Calculations on Sr₃AgFe₂O₈ in Pmm2 with r2SCAN+U yield a silver electric field gradient (Vzz) of 5.74 ×10²¹ V/m², a (Vxx − Vyy)/Vzz at the Ag site of 0.35, an iron electric field gradient (Vzz) of -1.60 ×10²¹ V/m² and a (Vxx − Vyy)/Vzz at the Fe site of 0.36.
With r2SCAN+rVV10 shifted to the HSE06 gap, we obtain for K₃Pb₂NpS₆ in C2/m a n(589 nm) at 43° from c of 2.50, a refractive index n at 24° from [100] (λ = 589 nm) of 2.70 and an index of refraction at 3° to the b-axis for a wavelength of 589 nm of 2.98.
With r2SCAN meta-GGA, we obtain for TiMnP in Pnma a saturation magnetisation μ_0M_s of 0.61 T and a DOS spin polarization at EF of -54 %.
Calculations on Al substituting for Zn in Zr3Pt2PdZn3 in P31m (1 in 9) with HSE06 hybrid DFT yield an average DOS within approximately ±0.4 eV of the Fermi level of 0.490 states/eV per atom.
Calculations on Cd₄HgZnSe₆ in P3m1 with MACE-MPA-0 (machine-learned potential) yield a frequency of the lowest Γ-point optical mode (negative values denote imaginary frequencies) of 18.82 cm⁻¹.
With r2SCAN meta-GGA, we obtain for YPt₂Sn in P2₁/m a real part of the dielectric function at 633 nm of -2.3 and an optical dielectric constant (imaginary part, 633 nm) of 19.
With HSE06 hybrid DFT, we obtain for CaFeMnGe₂ in I4̄m2 an average DOS within approximately ±0.2 eV of the Fermi level of 0.356 states/eV per atom, a spin polarization around the Fermi energy of -20.55 % and a largest atomic spin magnetic moment of 4.141 μ_B.
With HSE06 hybrid DFT, we obtain for Pb₂CdO₃ in I4/mmm a volume of 17.7 Å³ per atom.